Computed values

Q: What does HSE06 + SOC give for p-type conduction in triclinic BaSb2F12 (P-1) (remark: The holes are so heavy that they may hop rather than move in bands, which the calculation assumes)?
A: The Seebeck coefficient α for a doping density of 1e+18/cm³ at 300 K is 809 μV K⁻¹, the Seebeck coefficient α for a doping density of 1e+19/cm³ at 300 K is 611 μV K⁻¹, the Seebeck coefficient α for a doping density of 1e+20/cm³ at 300 K is 413 μV K⁻¹ and the Seebeck coefficient α for a doping density of 1e+21/cm³ at 300 K is 217 μV K⁻¹.

Task: estimate the r2SCAN meta-GGA result for BaCdOS (P63mc).
Answer: energy separation ΔE to the next valence band 0.00 eV

Q: What does r²SCAN+rVV10 give for rhombohedral AsTe3 (R-3m)?
A: The intermediate principal plasma energy normalized to the largest is 0.93, the solar-weighted absorptance of a planar surface is 4 %, the visible light transmittance of a film 10 nm thick is 25 %, the plasmonic quality factor −ε1/ε2 at 633 nm is 7.91, the reflectance at 633 nm is 96 % and the difference in %R between polarizations (λ = 633 nm) is 1 points.

Q: What does r²SCAN+U+rVV10 give for rhombohedral Fr3Co2Br8 (R-3m)?
A: The principal EFG component Vzz at the Co site is 0.23 ×10²¹ V/m², the ηQ(Co) is 0.00, the absolute value of the nuclear quadrupole coupling constant of cobalt is 2.31 MHz and the max. NQR freq. (Co) is 0.495 MHz.

Q: What does r²SCAN+rVV10 with HSE06 band edges give for SiSe2(010) grown on cubic CdS(110), lattice match 2?
A: The ΔEv (SiSe2 relative to CdS) is 0.0647 eV and the ΔEc (SiSe2 relative to CdS) is 0.611 eV.

Task: estimate the r2SCAN meta-GGA result for monoclinic Y6AuSe5 (C2/m).
Answer: n(Y 4d) per atom summed over filled states 2.2, n(Au 5d) per atom summed over filled states 9.4, gold 5d band centre (filled states only, Fermi level at zero) -5.42 eV, n(Se 4p) per atom summed over filled states 4.6 and selenium 4p band centre (filled states only, Fermi level at zero) -4.92 eV

Q: What does r²SCAN+rVV10 give for hexagonal La3CuSnSe7 (P6_3) (absolute temperature 300 K)?
A: The lattice thermal conductivity κL in the a direction is 1.2 W m⁻¹ K⁻¹, the lattice contribution to the b-axis thermal conductivity is 1.2 W m⁻¹ K⁻¹ and the c-axis lattice thermal conductivity is 1.4 W m⁻¹ K⁻¹.

Task: estimate the r²SCAN+rVV10 result for a Ta(100)/SrGd2O4(001) junction (remark: this method failed a lab check: work of separation).
Answer: ideal work of separation 2.06 J/m²

Task: estimate the DFT (PBEsol) result for monoclinic TaNO (C2/m).
Answer: lowest ω_opt(Γ) (< 0 if imaginary) 69.62 cm⁻¹, κl,avg (300 K) 7.969 W m⁻¹ K⁻¹ and lattice thermal conductivity (κxx + κyy + κzz)/3 at 300 K with one isotope per element 7.971 W m⁻¹ K⁻¹

Task: estimate the r2SCAN meta-GGA result for monoclinic Pt2Cu3 (C2/m).
Answer: V/N 13.2 Å³/atom

Q: What does HSE06 hybrid DFT give for monoclinic Tl2GdP2S7 (C2/m)?
A: The computed band gap is 3.00 eV.

Q: What does r2SCAN meta-GGA give for monoclinic ScTa3Mn8 (Cm)?
A: The average partial charge on scandium by Bader partitioning is 1.49 e, the average partial charge on tantalum by Bader partitioning is 0.50 e and the average partial charge on manganese by Bader partitioning is -0.38 e.